Simulation summary

Compound & Space group & Functional & Result \\
\hline
In$_2$Bi$_2$Te$_3$S$_3$ & #6 & HSE06+D3(BJ) & unit cell volume 271.6 Å³; number of atoms in the cell 10; volume per atom 27.16 Å³ \\
NiIr$_2$Ba & #160 & HSE06 & unit cell volume (hexagonal axes, 12 atoms) 267.4 Å³ \\
Ga4AlBSb6 & P3m1 & r2SCAN & unit cell volume 326.0 Å³; number of formula units Z 1 \\
TlRb$_7$Ge$_7$SiTe$_{12}$ & #1 & r2SCAN+rVV10 & unit cell volume (Z = 1) 1006 Å³ \\
CdAg$_7$ & #225 & PBEsol & unit cell volume (32 atoms) 543.3 Å³ \\
Sc$_2$CF$_2$ & #64 & r2SCAN+rVV10 & unit cell volume 259.6 Å³; number of formula units Z 4 \\
Eu3Ga8 & Immm & r2SCAN & unit cell volume (Z = 2) 482.7 Å³ \\
ZnPtTi & #63 & r2SCAN & unit cell volume (Z = 4) 184.1 Å³ \\